Simulation summary

Calculations on BaB4O7 (space group #62) with r²SCAN yield a √⟨u²⟩ per Cartesian component for Ba at 298 K of 0.070 Å, a √⟨u²⟩ per Cartesian component for B at 298 K of 0.059 Å and a √⟨u²⟩ per Cartesian component for O at 298 K of 0.064 Å.
With r²SCAN, we obtain for TiS (space group P63/mmc) a √⟨u²⟩ per Cartesian component for Ti at 298 K of 0.071 Å and a √⟨u²⟩ per Cartesian component for S at 298 K of 0.064 Å.
Calculations on ZrHfCa2N4 (space group #10) with r²SCAN yield a √⟨u²⟩ per Cartesian component for Ca at 298 K of 0.064 Å, a √⟨u²⟩ per Cartesian component for Hf at 298 K of 0.058 Å, a √⟨u²⟩ per Cartesian component for Zr at 298 K of 0.058 Å and a √⟨u²⟩ per Cartesian component for N at 298 K of 0.065 Å.
Calculations on LaSrAsTe (space group #160) with r2SCAN+rVV10 yield a √⟨u²⟩ per Cartesian component for Sr at 298 K of 0.098 Å, a √⟨u²⟩ per Cartesian component for La at 298 K of 0.088 Å, a √⟨u²⟩ per Cartesian component for As at 298 K of 0.091 Å and a √⟨u²⟩ per Cartesian component for Te at 298 K of 0.095 Å.
Calculations on Ca(N3)2·2H2O (space group P21/c) with r2SCAN+rVV10 yield a √⟨u²⟩ per Cartesian component for Ca at 298 K of 0.103 Å, a √⟨u²⟩ per Cartesian component for O at 298 K of 0.117 Å, a √⟨u²⟩ per Cartesian component for N at 298 K of 0.125 Å and a √⟨u²⟩ per Cartesian component for H at 298 K of 0.163 Å.
Calculations on MnCr2SnO6 (space group R3) with r2SCAN+U yield a √⟨u²⟩ per Cartesian component for Mn at 298 K of 0.073 Å, a √⟨u²⟩ per Cartesian component for Cr at 298 K of 0.055 Å, a √⟨u²⟩ per Cartesian component for Sn at 298 K of 0.055 Å and a √⟨u²⟩ per Cartesian component for O at 298 K of 0.068 Å.
With r²SCAN, we obtain for gamma-B a √⟨u²⟩ per Cartesian component for B at 298 K of 0.058 Å.
Calculations on Zn2Na2Si2O7 (space group #40) with r²SCAN yield a √⟨u²⟩ per Cartesian component for Na at 298 K of 0.123 Å, a √⟨u²⟩ per Cartesian component for Zn at 298 K of 0.088 Å, a √⟨u²⟩ per Cartesian component for Si at 298 K of 0.073 Å and a √⟨u²⟩ per Cartesian component for O at 298 K of 0.094 Å.
Calculations on Ni12BaB6 (space group #166) with r²SCAN yield a √⟨u²⟩ per Cartesian component for Ba at 298 K of 0.072 Å, a √⟨u²⟩ per Cartesian component for Ni at 298 K of 0.065 Å and a √⟨u²⟩ per Cartesian component for B at 298 K of 0.077 Å.
With r²SCAN, we obtain for Ca2Si5N8 (space group Cc) a √⟨u²⟩ per Cartesian component for Ca at 298 K of 0.089 Å, a √⟨u²⟩ per Cartesian component for Si at 298 K of 0.055 Å and a √⟨u²⟩ per Cartesian component for N at 298 K of 0.072 Å.
Calculations on Mg2HgCdS4 (space group I-42m) with r²SCAN yield a √⟨u²⟩ per Cartesian component for Mg at 298 K of 0.119 Å, a √⟨u²⟩ per Cartesian component for Hg at 298 K of 0.150 Å, a √⟨u²⟩ per Cartesian component for Cd at 298 K of 0.129 Å and a √⟨u²⟩ per Cartesian component for S at 298 K of 0.113 Å.
Calculations on Au3Pr3Sb4 (space group #220) with r2SCAN+rVV10 yield a √⟨u²⟩ per Cartesian component for Pr at 298 K of 0.088 Å, a √⟨u²⟩ per Cartesian component for Au at 298 K of 0.094 Å and a √⟨u²⟩ per Cartesian component for Sb at 298 K of 0.082 Å.
Calculations on RhCrZnO4 (space group #74) with r2SCAN+U yield a √⟨u²⟩ per Cartesian component for Zn at 298 K of 0.071 Å, a √⟨u²⟩ per Cartesian component for Cr at 298 K of 0.058 Å, a √⟨u²⟩ per Cartesian component for Rh at 298 K of 0.052 Å and a √⟨u²⟩ per Cartesian component for O at 298 K of 0.067 Å.
With r²SCAN, we obtain for BaCaSn (space group P4/nmm) a √⟨u²⟩ per Cartesian component for Ba at 298 K of 0.139 Å, a √⟨u²⟩ per Cartesian component for Ca at 298 K of 0.114 Å and a √⟨u²⟩ per Cartesian component for Sn at 298 K of 0.112 Å.
Calculations on ZnAg6F12 (space group #148) with r²SCAN yield a √⟨u²⟩ per Cartesian component for Ag at 298 K of 0.119 Å, a √⟨u²⟩ per Cartesian component for Zn at 298 K of 0.097 Å and a √⟨u²⟩ per Cartesian component for F at 298 K of 0.145 Å.
Calculations on Cs2LiRuCl6 (space group P-3m1) with r2SCAN+rVV10 yield a √⟨u²⟩ per Cartesian component for Cs at 298 K of 0.156 Å, a √⟨u²⟩ per Cartesian component for Li at 298 K of 0.174 Å, a √⟨u²⟩ per Cartesian component for Ru at 298 K of 0.114 Å and a √⟨u²⟩ per Cartesian component for Cl at 298 K of 0.140 Å.
Calculations on MnLa2BaS5 (space group #140) with r²SCAN yield a √⟨u²⟩ per Cartesian component for Ba at 298 K of 0.116 Å, a √⟨u²⟩ per Cartesian component for La at 298 K of 0.089 Å, a √⟨u²⟩ per Cartesian component for Mn at 298 K of 0.095 Å and a √⟨u²⟩ per Cartesian component for S at 298 K of 0.108 Å.
With r²SCAN, we obtain for Cs4Mg3H10 (space group Cmce) a √⟨u²⟩ per Cartesian component for Cs at 298 K of 0.144 Å, a √⟨u²⟩ per Cartesian component for Mg at 298 K of 0.117 Å and a √⟨u²⟩ per Cartesian component for H at 298 K of 0.181 Å.
With r²SCAN, we obtain for Pb4NaCs3 (space group #63) a √⟨u²⟩ per Cartesian component for Cs at 298 K of 0.211 Å, a √⟨u²⟩ per Cartesian component for Na at 298 K of 0.205 Å and a √⟨u²⟩ per Cartesian component for Pb at 298 K of 0.186 Å.
Calculations on PdMgTeO6 (space group #163) with r²SCAN yield a √⟨u²⟩ per Cartesian component for Mg at 298 K of 0.079 Å, a √⟨u²⟩ per Cartesian component for Pd at 298 K of 0.054 Å, a √⟨u²⟩ per Cartesian component for Te at 298 K of 0.055 Å and a √⟨u²⟩ per Cartesian component for O at 298 K of 0.073 Å.
Calculations on VYSe4 (space group #2) with r2SCAN+rVV10 yield a √⟨u²⟩ per Cartesian component for Y at 298 K of 0.127 Å, a √⟨u²⟩ per Cartesian component for V at 298 K of 0.118 Å and a √⟨u²⟩ per Cartesian component for Se at 298 K of 0.137 Å.
Calculations on Cr4FeMgO8 (space group #8) with r2SCAN+U yield a √⟨u²⟩ per Cartesian component for Mg at 298 K of 0.069 Å, a √⟨u²⟩ per Cartesian component for Fe at 298 K of 0.079 Å, a √⟨u²⟩ per Cartesian component for Cr at 298 K of 0.058 Å and a √⟨u²⟩ per Cartesian component for O at 298 K of 0.068 Å.
With r²SCAN, we obtain for ZrO2 (space group Pnma) a √⟨u²⟩ per Cartesian component for Zr at 298 K of 0.056 Å and a √⟨u²⟩ per Cartesian component for O at 298 K of 0.069 Å.
Calculations on PtSr4O6 (space group #167) with r²SCAN yield a √⟨u²⟩ per Cartesian component for Sr at 298 K of 0.080 Å, a √⟨u²⟩ per Cartesian component for Pt at 298 K of 0.057 Å and a √⟨u²⟩ per Cartesian component for O at 298 K of 0.085 Å.
With r2SCAN+rVV10, we obtain for KRbS (space group #62) a √⟨u²⟩ per Cartesian component for Rb at 298 K of 0.166 Å, a √⟨u²⟩ per Cartesian component for K at 298 K of 0.152 Å and a √⟨u²⟩ per Cartesian component for S at 298 K of 0.142 Å.
Calculations on FeMnSe2 (space group #115) with r2SCAN+rVV10 yield a √⟨u²⟩ per Cartesian component for Mn at 298 K of 0.122 Å, a √⟨u²⟩ per Cartesian component for Fe at 298 K of 0.120 Å and a √⟨u²⟩ per Cartesian component for Se at 298 K of 0.120 Å.
With r2SCAN+rVV10, we obtain for ZnBr2 (space group I41/acd) a √⟨u²⟩ per Cartesian component for Zn at 298 K of 0.156 Å and a √⟨u²⟩ per Cartesian component for Br at 298 K of 0.162 Å.
Calculations on LiGaSi (space group F-43m) with r²SCAN yield a √⟨u²⟩ per Cartesian component for Li at 298 K of 0.136 Å, a √⟨u²⟩ per Cartesian component for Ga at 298 K of 0.088 Å and a √⟨u²⟩ per Cartesian component for Si at 298 K of 0.081 Å.
Calculations on Ni3CoSi8 (space group #221) with r²SCAN yield a √⟨u²⟩ per Cartesian component for Co at 298 K of 0.059 Å, a √⟨u²⟩ per Cartesian component for Ni at 298 K of 0.063 Å and a √⟨u²⟩ per Cartesian component for Si at 298 K of 0.065 Å.
With r²SCAN, we obtain for MoInSbO6 (space group #102) a √⟨u²⟩ per Cartesian component for In at 298 K of 0.062 Å, a √⟨u²⟩ per Cartesian component for Mo at 298 K of 0.055 Å, a √⟨u²⟩ per Cartesian component for Sb at 298 K of 0.054 Å and a √⟨u²⟩ per Cartesian component for O at 298 K of 0.076 Å.
Calculations on double perovskite RuHoBa2O6 with r²SCAN yield a √⟨u²⟩ per Cartesian component for Ba at 298 K of 0.083 Å, a √⟨u²⟩ per Cartesian component for Ho at 298 K of 0.057 Å, a √⟨u²⟩ per Cartesian component for Ru at 298 K of 0.050 Å and a √⟨u²⟩ per Cartesian component for O at 298 K of 0.091 Å.
With r²SCAN, we obtain for CuMnCrS4 (space group Imma) a √⟨u²⟩ per Cartesian component for Cu at 298 K of 0.093 Å, a √⟨u²⟩ per Cartesian component for Mn at 298 K of 0.075 Å, a √⟨u²⟩ per Cartesian component for Cr at 298 K of 0.074 Å and a √⟨u²⟩ per Cartesian component for S at 298 K of 0.079 Å.